Computed values

Within r²SCAN+rVV10, hexagonal Ta2AlC(0001) grown on hexagonal GaN(10-10) is found to have a d_min (film–substrate) of 2.07 Å and an interface dipole potential step ΔV of 0.723 eV.

Within r²SCAN+rVV10, L12 ThRh3(110) grown on half-Heusler LiZnN(110) is found to have a d_min (film–substrate) of 1.96 Å and an interface dipole potential step ΔV of 0.48 eV.